Calculated properties

crystal; symmetry; method; result
tantalum vanadium oxide (TaVO5); Pmn21, no. 31; PBEsol; "cell volume 180.6 Å³; number of formula units Z 2; volume per atom 12.90 Å³"
Ni-Ga-Al compound Ni2GaAl; Fm-3m, no. 225; r²SCAN; "cell volume 188.9 Å³; number of formula units Z 4"
Ge2O6ScTa; Fm-3m, no. 225; MACE-MPA-0 (machine-learned potential); cell volume (Z = 4) 530.4 Å³
ZnHgSe2; Cm; SevenNet-0+D3(BJ) (machine-learned potential); "cell volume 415.6 Å³; number of formula units Z 4"
vanadium rhenium bromide (VReBr6); P42/m, no. 84; r²SCAN+U+rVV10; cell volume (16 atoms) 460.2 Å³
hexagonal gallium telluride; P63/mmc, no. 194; PBE+D4; "cell volume 236.1 Å³; number of formula units Z 4"
Co2Pt4Ni3; C2/m; PET-OMat-S (machine-learned potential); "cell volume 236.0 Å³; number of formula units Z 2"
GeHg2P4Sn; I-4, no. 82; MACE-MPA-0 (machine-learned potential); "cell volume 390.7 Å³; number of atoms in the cell 16"